DFT results

At the r2SCAN level, Zr5Pt3 (space group P63/mcm) shows a H adsorption energy (r2SCAN) of -1.32 eV.